Simulation summary

1. MoB2O6 in C2: HSE06 calculated least direct gap 4.30 eV
2. La2TeS2 in P-3m1: r2SCAN+rVV10 electrons per atom (filled shells, La 5d) 1.8, electrons per atom (filled shells, La 4f) 0.2, band centre from the valence band top (filled shells, La 4f) -1.36 eV, electrons per atom (filled shells, Te 5s) 1.7, band centre from the valence band top (filled shells, Te 5s) -9.78 eV, electrons per atom (filled shells, Te 5p) 4.7
3. Pt3Ge2 in Cmcm, substitutional Ta on the Ge site (7-fold site), 1 in 12: r2SCAN density of states within about 0.4 eV of the Fermi level 0.357 states/eV per atom
4. Fe6Pd in Pmmm: r2SCAN formation energy -0.04 eV per atom
5. In3PAsSb in Cm: r2SCAN formation energy -0.31 eV per atom
6. FrAm2F8 in C2/m: r2SCAN nearest neighbours (Am–F) 2.25 Å, nearest neighbours (Fr–F) 3.04 Å
7. KNbSe2 in P6_3/mmc, on the lattice of KNbS2: BEEF-vdW calculated smallest direct gap 1.429 eV
8. Sr6TiRu2O12 in C2/m: r2SCAN net magnetic moment 0.00 μB per atom
9. La2Sn2O7 in P2_1/c, (10-2) surface: r2SCAN surface ionization energy 5.77 eV
10. Sr2ZrTiO6 in P4mm: PBEsol (remark: doubtful) hole mass (harmonic mean over directions) 1.428 m_e
11. Ti4CuN2 in Cmcm: r2SCAN quadrupole coupling size (N) 0.111 MHz, highest NQR line (N) 0.095 MHz
12. Sr2RuIO6 in P-1: r2SCAN volume 15.3 Å³ per atom
13. GaAl2P2Sb in I-4m2, +2% biaxial strain in the (001) plane: r2SCAN volume 23.6 Å³ per atom
14. MnRh2Pt in P4/mmm: r2SCAN log moment slope with log volume 0.66, hydrostatic bulk modulus 221 GPa
15. AgPbFeF6 in P42nm: r2SCAN+U energy above hull 42 meV/atom, density 5.56 g/cm³, formation energy with spin-orbit coupling -2.226 eV/atom
16. V2Zn in P2_1/m: r2SCAN states at the Fermi level per eV per atom of its element (V 3d) 0.87, states at the Fermi level per eV per atom of its element (Zn 3d) 0.017
17. Ta4Fe4Si7 in I4/mmm: r2SCAN states at the Fermi level per eV per atom of its element (Ta 5d) 0.77, states at the Fermi level per eV per atom of its element (Fe 3d) 0.60, states at the Fermi level per eV per atom of its element (Si 3p) 0.11
18. IrNi3Ag6Al2 in P3m1: PBEsol formation energy 0.10 eV per atom
19. Nb2CoB2 in P4/mbm: r2SCAN calculated band gap 0.00 eV
20. CeHBrCl in P-6m2: r2SCAN+rVV10 electron density of states mass 31 m_e, effective density of conduction states at 300 K 4.2e+21 per cm³, distance to the next conduction band of its spin 0.00 eV, hole density of states mass 16 m_e, effective density of valence states at 300 K 1.7e+21 per cm³, distance to the next valence band of its spin 0.00 eV
21. C38H12F10N4 in P-1: r2SCAN+rVV10 shifted to the HSE06 gap refractive index at long wavelengths 2.08, electronic permittivity 4.35, refractive index at 589 nm 3.04, birefringence at long wavelengths 0.808, birefringence at 589 nm 2.669, onset of direct absorption at 1 per μm 2.11 eV
22. InAlO2 in R-3m: r2SCAN (remark: may be too low, without LO-TO splitting) highest phonon frequency 798 cm-1
23. ZnGa2SiAs4 in I-42m: HSE06, with r2SCAN's spin-orbit correction calculated band gap in the photodiode 1.61 eV
24. Ta2AgF12 in P-1: HSE06+D3(BJ) calculated band gap 0.00 eV